Q: What does r²SCAN give for MnFe3 in I4/mmm, tetragonal?
A: The nearest neighbours (Fe–Fe) is 2.55 Å and the nearest neighbours (Mn–Fe) is 2.55 Å.

Q: What does r²SCAN give for ZnGa6Sn2 in C2/m, monoclinic?
A: The nearest neighbours (Zn–Ga) is 2.57 Å and the nearest neighbours (Ga–Sn) is 2.84 Å.

Task: estimate the r²SCAN result for ScFeGe in P-62m, hexagonal.
Answer: nearest neighbours (Fe–Ge) 2.47 Å and nearest neighbours (Sc–Ge) 2.75 Å

Q: What does r²SCAN give for Mn3Fe in Amm2, orthorhombic?
A: The nearest neighbours (Mn–Fe) is 2.55 Å and the nearest neighbours (Mn–Mn) is 2.65 Å.

Q: What does r²SCAN give for CuAu5Al in Cmcm, orthorhombic?
A: The nearest neighbours (Cu–Au) is 2.56 Å and the nearest neighbours (Au–Al) is 2.61 Å.

Q: What does r²SCAN give for Ni3Ir in R-3m?
A: The nearest neighbours (Ni–Ni) is 2.46 Å and the nearest neighbours (Ir–Ir) is 2.59 Å.

Task: estimate the r²SCAN result for AmCmV2O8 in I-4m2, tetragonal.
Answer: nearest neighbours (V–O) 1.71 Å, nearest neighbours (Am–O) 2.39 Å and nearest neighbours (Cm–O) 2.39 Å

Task: estimate the r2SCAN+U result for RbBiMnF6 in P312, trigonal.
Answer: nearest neighbours (Mn–F) 2.13 Å, nearest neighbours (Bi–F) 2.27 Å and nearest neighbours (Rb–F) 2.85 Å

Task: estimate the r²SCAN result for C49-titanium disilicide.
Answer: nearest neighbours (Si–Si) 2.38 Å and nearest neighbours (Ti–Si) 2.58 Å

Task: estimate the r²SCAN result for Zr5Ge2Te in I4/mcm.
Answer: nearest neighbours (Zr–Ge) 2.76 Å and nearest neighbours (Zr–Te) 2.99 Å

Q: What does r2SCAN+rVV10 give for P2Se in Pm, monoclinic?
A: The nearest neighbours (P–P) is 2.22 Å and the nearest neighbours (P–Se) is 2.30 Å.

Task: estimate the r²SCAN result for Ca2ZrPt3Si4 in P-4m2.
Answer: nearest neighbours (Pt–Si) 2.43 Å, nearest neighbours (Zr–Si) 2.66 Å and nearest neighbours (Ca–Si) 3.15 Å

Q: What does r²SCAN give for K2FeNp3O12 in C2/m, monoclinic?
A: The nearest neighbours (Np–O) is 1.91 Å, the nearest neighbours (Fe–O) is 1.97 Å and the nearest neighbours (K–O) is 3.00 Å.

Task: estimate the r2SCAN+rVV10 result for AmSe2Cl2 in C2/m, monoclinic.
Answer: nearest neighbours (Se–Se) 2.25 Å and nearest neighbours (Am–Cl) 2.70 Å

Q: What does r²SCAN give for double perovskite Rb2KScF6 in Fm-3m, cubic?
A: The nearest neighbours (Sc–F) is 2.01 Å, the nearest neighbours (K–F) is 2.50 Å and the nearest neighbours (Rb–F) is 3.20 Å.

Task: estimate the r²SCAN result for Ru2Zn3 in P4132.
Answer: nearest neighbours (Ru–Ru) 2.44 Å and nearest neighbours (Zn–Zn) 2.68 Å